Computed values

With MS-B86bl, we obtain for Cu2CoSc3 (P4/mmm) (remark: other calculations of this phase find no net moment) a total spin moment of 0.53 μB/formula unit.
Calculations on BaIr4Al4 (P4/nmm) with DFT-r2SCAN yield a total spin moment of 0.00 μB/formula unit.
Calculations on TlOsCl6 (R-3m) with DFT-HSE06 yield a total spin moment of 0.00 μB/formula unit.
Calculations on wurtzite mercury selenide with r²SCAN+rVV10 yield a total spin moment of 0.00 μB/formula unit.